crystal; symmetry; case; method; remark; result
cubic diamond (carbon); -; germanium at a substitutional site complexed with nitrogen at a substitutional site; HSE06; -; "net spin magnetic moment ms at defect charge +1 0 μ_B; net spin magnetic moment ms at defect charge 0 1 μ_B; net spin magnetic moment ms at defect charge -1 0 μ_B"
baddeleyite-type hafnium oxide; -; barium-for-hafnium substitution complexed with a tungsten-for-hafnium substitution; HSE06; some electrons of Ba_Hf–W_Hf(-3) may be the host's own; net spin magnetic moment ms at defect charge -3 1 μ_B
wurtzite aluminum nitride; P6₃mc; silicon-for-aluminum substitution complexed with the nitrogen vacancy; HSE06; Si_Al–v_N(+4) may not be converged; net spin magnetic moment ms at defect charge +4 0 μ_B
beta-silicon nitride; P6₃/m; carbon-for-silicon substitution complexed with hydrogen at an interstitial site; HSE06; -; "net spin magnetic moment ms at defect charge +1 0 μ_B; net spin magnetic moment ms at defect charge -1 0 μ_B; net spin magnetic moment ms at defect charge -3 0 μ_B"
B4 zinc oxide; -; indium-for-zinc substitution complexed with an indium-for-zinc substitution; HSE06; -; net spin magnetic moment ms at defect charge +2 0 μ_B
alpha-alumina; -; calcium-for-aluminum substitution complexed with the aluminum vacancy; HSE06; "Ca_Al–v_Al(-1) can rearrange into a lower defect; Ca_Al–v_Al can rearrange into a lower defect"; net spin magnetic moment ms at defect charge -1 1 μ_B
α-gallium nitride; -; silicon-for-gallium substitution complexed with a nitrogen self-interstitial; HSE06; -; "net spin magnetic moment ms at defect charge +2 2 μ_B; net spin magnetic moment ms at defect charge +1 1 μ_B; net spin magnetic moment ms at defect charge 0 0 μ_B"
disilicon dinitride oxide; Cmc2₁; hydrogen at an interstitial site complexed with hydrogen at an interstitial site; HSE06; the host may rearrange around H_i–H_i(-2); net spin magnetic moment ms at defect charge -2 0 μ_B